Compound; Space group; Theory; Tuned share of exact exchange at short range [%]; Spread of the Wannier function that it's tuned on [Å²]
Hg2SnSe4; I-4; an optimally tuned hybrid (PBE-based); 25.6; 3.78
Ba2NCl; R-3m; an optimally tuned hybrid (PBE-based); 11.3; 3.62
zinc-blende beryllium telluride; -; an optimally tuned hybrid (PBE-based); 35.2; 2.91
Ag3AsSe4; Pmn21; an optimally tuned hybrid (PBE-based); 27.3; 2.44